First-principles data

Mn-Ni compound Mn7Ni in No. 47 / PBEsol (remark: doubtful) / unit-cell volume (Z = 1) 84.33 Å³ / volume per atom 10.54 Å³
NiAgIn3 in P3m1 / PBE / cell volume 103.3 Å³ / number of atoms in the cell 5
Ga4N3P in No. 8 / SCAN+rVV10 / volume of the conventional unit cell 213.0 Å³ / number of atoms in the cell 16
Li-Zn compound LiZn2 in No. 191 / r2SCAN / unit cell volume 43.89 Å³ / number of formula units Z 1
Al-Nb-Mo compound AlNbMo4 in No. 164 / r2SCAN+rVV10 / cell volume V (Z = 1) 94.60 Å³ / volume per atom 15.77 Å³
AgNO3 (silver nitrate) in No. 167 / PBE / volume of the unit cell (hexagonal axes, Z = 6) 421.1 Å³
tantalum hafnium nitride (TaHf2N3) in No. 8 / r2SCAN / conventional cell volume (12 atoms) 138.0 Å³
CrCu8In7S8Se8 in No. 5 / r2SCANh / unit cell volume (64 atoms) 1436 Å³
hexagonal tantalum diboride / PBEsol / cell volume (3 atoms) 27.16 Å³ / volume per atom 9.052 Å³
Cl4I2Zn3 in No. 115 / r2SCAN+rVV10 / conventional cell volume (Z = 1) 247.2 Å³
nickel gallium silicide (Ni2GaSi) in No. 194 / MACE-MPA-0 (machine-learned potential) / volume of the unit cell (Z = 2) 100.8 Å³ / volume per atom 12.61 Å³
thallium yttrium sulfide (TlYS2) in No. 166 / PBEsol / volume of the unit cell (hexagonal axes, Z = 3) 300.5 Å³
B20 cobalt monogermanide in No. 198 / PET-MAD-S 1.6 (machine-learned potential) / unit cell volume 95.37 Å³ / number of atoms in the cell 8
gallium aluminum oxide (GaAl5O9) in No. 9 / r2SCAN / unit cell volume 521.4 Å³ / number of atoms in the cell 60
calcite lutetium borate in No. 167 / r2SCANh / conventional cell volume (hexagonal axes) 336.9 Å³ / number of atoms in the cell 30
C6H11N7O4 in No. 2 / r2SCAN+rVV10 / unit cell volume 466.5 Å³ / number of formula units Z 2 / volume per atom 8.330 Å³
lithium strontium calcium phosphide (Li2SrCaP2) in No. 164 / r2SCAN / conventional cell volume 123.8 Å³ / number of formula units Z 1 / volume per atom 20.63 Å³
barium cobalt oxide (Ba3Co10O17) in No. 166 / r2SCAN / cell volume (hexagonal axes) 995.4 Å³ / number of atoms in the cell 90 / volume per atom 11.06 Å³
magnesium zinc oxide (Mg2ZnO3) in No. 123 / rev-vdW-DF2 / cell volume 186.0 Å³ / number of atoms in the cell 12 / volume per atom 15.50 Å³
Ni-Au compound NiAu in No. 129 / EAM (force field) / volume of the conventional unit cell (4 atoms) 56.13 Å³
cesium lutetium selenide (CsLu7Se11) in No. 64 / revPBE / unit cell volume (Z = 8) 4560 Å³ / volume per atom 30.00 Å³
Nb-W compound NbW9 in No. 123 / r2SCAN / unit cell volume (Z = 1) 161.0 Å³
BaSr in Cmmm / HSE06 / unit cell volume 245.2 Å³ / number of formula units Z 2 / volume per atom 61.31 Å³
rubidium gold oxide (RbAuO) in No. 139 / r2SCAN+D3(BJ)-ATM / unit cell volume (Z = 8) 567.0 Å³
CaMgAu2Al in F222 / MS1 / volume of the unit cell (20 atoms) 423.6 Å³ / volume per atom 21.18 Å³
cesium mercury plutonium chloride (Cs2HgPuCl6) in No. 59 / r2SCAN+rVV10 / volume of the unit cell (20 atoms) 766.4 Å³
Mg-Hf-Ag-Tl compound MgHfAgTl in No. 216 / PBEsol / volume of the conventional unit cell (16 atoms) 322.1 Å³
InGaTeSe in R3m / r2SCAN+rVV10 / unit cell volume (hexagonal axes) 360.1 Å³ / number of formula units Z 3
chalcopyrite zinc germanium arsenide / mBEEF / cell volume V 364.3 Å³ / number of atoms in the cell 16 / volume per atom 22.77 Å³
Al2CNTi4 in No. 164 / PBEsol / unit-cell volume (Z = 1) 106.0 Å³
magnesium mercury zinc sulfide (MgHgZn4S6) in No. 160 / PET-OMat-S (machine-learned potential) / unit cell volume (hexagonal axes) 782.0 Å³ / number of formula units Z 3 / volume per atom 21.72 Å³
half-Heusler BiHfRh / PBE / unit cell volume (Z = 4) 265.3 Å³